First-principles data

[LDA+U] CdZnHg₂STe₃ [Amm2, no. 38]: volume of the unit cell = 469.6 Å³, number of formula units Z = 2
[PET-MAD-S 1.6 (machine-learned potential)] ordered PtSn₀.₅Si₀.₅ [Pmc2₁, no. 26]: volume of the unit cell = 142.5 Å³, number of atoms in the cell = 8
[r2SCAN+rVV10] CuInSe2 [P3m1]: volume of the unit cell (4 atoms) = 87.92 Å³
[SevenNet-l3i5+D3(BJ) (machine-learned potential)] Sr2OI2 [Ibam]: volume of the unit cell (20 atoms) = 624.4 Å³
[r2SCAN+rVV10] CsSbTe4 [C2/c]: volume of the unit cell = 991.2 Å³, number of atoms in the cell = 24
[PBE+D3(BJ)] Cd₂AsCl [P3m1, no. 156]: volume of the unit cell = 117.9 Å³, number of atoms in the cell = 4
[PET-OMAD-S (machine-learned potential)] Ge4SSeTe2 [Cmmm]: volume of the unit cell = 371.0 Å³, number of atoms in the cell = 16
[r2SCAN] InAlSeS2 [Cmc21]: volume of the unit cell (20 atoms) = 484.6 Å³
[r2SCAN-L] tetragonal BaC₂ [I4/mmm, no. 139]: volume of the unit cell = 136.5 Å³, number of atoms in the cell = 6
[rigid-ion Morse (force field)] Si₂GeO₆ [C222, no. 21]: volume of the unit cell (18 atoms) = 268.0 Å³
[N12] BaVN₃ [Cmcm, no. 63]: volume of the unit cell (20 atoms) = 305.9 Å³
[PBEsol] CsRhSe₂ [R3m, no. 160]: volume of the unit cell (hexagonal axes) = 297.7 Å³, number of atoms in the cell = 12, volume per atom = 24.81 Å³
[WC] Ti2CoAl [F-43m]: volume of the unit cell (Z = 4) = 223.7 Å³
[PET-OMAD-S+D3(BJ) (machine-learned potential)] Rb₂LuAgI₆ [Fm3̄m, no. 225]: volume of the unit cell (Z = 4) = 1542 Å³
[rev-vdW-DF2] HfPd₂Cu [I4/mmm, no. 139]: volume of the unit cell = 122.2 Å³, number of atoms in the cell = 8, volume per atom = 15.27 Å³
[r2SCAN] Be₃CrN₄ [Pmn2₁, no. 31]: volume of the unit cell (16 atoms) = 131.4 Å³, volume per atom = 8.210 Å³